Simulation summary

We ran DFT (r2SCAN) on MgTiB4 [Immm] (remark: metallic, and in good metals electrons carry most of the heat) and found that its ratio of bulk modulus to shear modulus is 1.04, its longitudinal sound velocity v_L is 11.4 km/s, its transverse speed of sound is 7.40 km/s, its Debye velocity is 8.11 km/s, its Θ_D is 1162 K and its minimum phonon thermal conductivity is 3.4 W/(m K).
When Nb2NiGa3 intermetallic [P6_3/mmc] is calculated with DFT (r2SCAN), the real part of the dielectric function at 633 nm is 7.7 and the ε_2 at 633 nm is 24.
We ran r2SCAN+rVV10 on AgMg2GaTe4 [I-4] and found that its calculated band gap is 1.6 eV.
When GaAl5SbAs5 [P3m1] is calculated with evGW0@r2SCAN, the calculated band gap is 1.4 eV.
We ran r2SCAN+rVV10 on NaLiThBr6 (sodium lithium thorium bromide) [P-31c] and found that its conduction-band density-of-states effective mass is 37 m0, its effective conduction band density of states (300 K) is 5.6e+21 cm^-3, its E_CB2 − E_CB1 is 0.00 eV, its effective mass of a hole (m*_h) is 5.1 m0, its density-of-states mass m_d* for holes is 14 m0 and its N_v at 300 K is 1.4e+21 cm^-3.
We ran r2SCAN + spin-orbit coupling on RbCuS (rubidium copper sulfide) [Pnma] and found that its spin-splitting energy ΔE (VB) is 0.00 meV, its linear-in-k valence-band spin-splitting parameter is 0.00 eV Å, its conduction band spin-splitting energy is 0.00 meV and its coefficient α of the linear-in-k spin splitting in the conduction band is 0.00 eV Å.
We ran r2SCAN with HSE06 band edges on a substitutional nitrogen impurity at the oxygen site (NO) in Ag2InAlO4 (silver indium aluminum oxide) [P-3m1] (2d position (1/3, 2/3, 0.09), host decomposition products as chemical reservoirs) (remark: further charges may be stable) and found that its ΔE_f(q = 0) with the Fermi energy at the VBM is 5.24 eV and its ΔE_f(q = -1) with the Fermi energy at the VBM is 6.04 eV.
We ran HSE06, as a correction to r2SCAN+rVV10 on a (010)-oriented surface of CsYHgS3 (cesium yttrium mercury sulfide) [Cmcm] (atoms: as cut) and found that its HSE06 depth of the valence band maximum below the vacuum level is 3.39 eV and its surface electron affinity (EA) from the HSE06 hybrid functional is 0.27 eV.
We ran hybrid DFT (HSE06) on a vacancy on the oxygen sublattice (VO) in walstromite (Ca2BaSi3O9) (2i Wyckoff site with reduced coordinates (0.23, 0.6, 0.88)) and found that its E(0/2+) - E_VBM is 2.66 eV, its E_CBM - E(0/2+) is 3.86 eV, its E(-/0) - E_VBM is 6.31 eV and its E_CBM - E(-/0) is 0.20 eV.
We ran DFT (r2SCAN) on Co2PdSn4 intermetallic [R-3m] and found that its g(E_F) is 0.53 per eV per atom.
When KScO2 [R-3m] (at 300 K) is calculated with DFT (r2SCAN), the cubic anharmonic force as a percentage of the harmonic force at classical thermal displacements is 16, the four-phonon scattering as a percentage of all scattering of heat-carrying phonons is 7 and the percentage of κ_lat carried by phonon coherences is 2.
When cyclododecasulfur (S) (-1.5% isotropic strain within the (001) plane) is calculated with rev-vdW-DF2 (remark: doubtful), the directionally averaged hole effective mass (harmonic mean) is 1.460 m0.
When YBiO4 [P2/c] is calculated with DFT (r2SCAN), the heat of formation is -2.2 eV per atom.
When holes in Al2WO6 (aluminum tungsten oxide) [P-31m] is calculated with r2SCAN + spin-orbit coupling, the S at carrier concentration 1e+18 cm⁻³ and T = 300 K is 534 μV K⁻¹, the S at carrier concentration 1e+19 cm⁻³ and T = 300 K is 338 μV K⁻¹, the S at carrier concentration 1e+20 cm⁻³ and T = 300 K is 161 μV K⁻¹ and the S at carrier concentration 1e+21 cm⁻³ and T = 300 K is 79 μV K⁻¹.
We ran DFT (PBEsol) on BaRhCoP2 [I-4m2] and found that its lowest q = 0 optical phonon frequency ν_opt (minus sign if imaginary) is 92.20 cm-1.
We ran DFT (r2SCAN) on Ta6MnAl6 intermetallic [R-3m] and found that its maximum spin moment within an atomic sphere is 3.00 μ_B.
When Rb3RhCl7 (rubidium rhodium chloride) [P4/mbm] is calculated with r2SCAN+rVV10, the average volume per atom is 28 Å^3/atom.
When a substitutional sulfur impurity at the carbon site paired with a substitutional scandium impurity at the silicon site (SC–ScSi) in 4H-SiC is calculated with hybrid DFT (HSE06) (remark: shallow levels aren't counted), the most favorable charge state for all E_F from VBM to CBM is 1 e.
We ran HSEsol on Ba24Sb7HB8O24 [Cm] and found that its calculated band gap is 0.8 eV.
When Sc2RuZn3 intermetallic [R-3m] is calculated with r2SCAN with the coupling to phonons, the γ (r2SCAN, with SOC correction if any) is 11.09 mJ/(mol K²).
When NbV3Mo2Si2 [Pmm2] (+1.5% uniaxial strain along [010], other dimensions held) is calculated with DFT (PBEsol), the N(E) within ~0.2 eV of E_F is 0.688 states/eV per atom, the strain energy is 4.067 meV atom⁻¹ and the axial stress under uniaxial loading (tensile positive) is 6.050 GPa.
When Ti5NbSn2 [I4/mmm] is calculated with DFT (r2SCAN), the heat of formation is -0.3 eV per atom.
When CsLuCoSe3 (cesium lutetium cobalt selenide) [Cmcm] is calculated with r2SCAN+rVV10, the average QTAIM atomic volume of Cs is 36.8 Å³, the average QTAIM atomic volume of Lu is 14.2 Å³, the average QTAIM atomic volume of Co is 13.7 Å³ and the average QTAIM atomic volume of Se is 35.0 Å³.
We ran r2SCAN+rVV10 on CaLa3S4 (calcium lanthanum sulfide) [Pm-3m] and found that its distance between the nearest calcium and sulfur atoms is 2.92 angstrom and its distance between the nearest lanthanum and sulfur atoms is 2.92 angstrom.
We ran DFT (r2SCAN) on Ca2NiPt3Al4 [P-4m2] and found that its g(E_F) is 0.49 per eV per atom.
When BaLaAlO4 (barium lanthanum aluminum oxide) [P2_12_12_1] is calculated with DD-RSH-CAM with spin-orbit coupling, the calculated band gap is 7.4 eV.
When AlMoPt6 intermetallic [P4/mmm] is calculated with DFT (r2SCAN), the average volume per atom is 15 Å^3/atom.
When Ra(IO3)2 [C2/c] is calculated with DFT (r2SCAN), the average electron effective mass is 1.10 m0.
We ran r2SCAN+U on KCoO2 [P4/nmm] (at 300 K) and found that its lattice thermal conductivity along the a axis is 10 W/(m K), its phonon thermal conductivity along b is 10 W/(m K) and its lattice part of the thermal conductivity along c is 5.5 W/(m K).
When a substitutional germanium impurity at the sulfur site (GeS) in cubic ZnS is calculated with hybrid DFT (HSE06), the ZPL energy for hole capture by the -1 charge state is 1.99 eV, the lattice reorganization energy λ (h⁺ capture, initial q = -1) is 0.48 eV, the average phonon energy for hole capture in charge state -1 is 24 meV, the lower bound on the Huang–Rhys factor S for hole capture in charge state -1 is 20.0, the classical activation barrier to radiationless hole capture at a centre of charge -1 is 1.17 eV and the luminescence band maximum for radiative capture of a hole by the defect with charge -1 is 1.51 eV.
When Am2Ra3O5Te [Pmmm] is calculated with DFT (r2SCAN), the distance between the nearest americium and oxygen atoms is 2.20 angstrom, the distance between the nearest radium and oxygen atoms is 2.77 angstrom and the distance between the nearest radium and tellurium atoms is 3.78 angstrom.
When C6H6S6 [P2_1/c] is calculated with r2SCAN+rVV10, the bulk modulus B_0 is 14 GPa.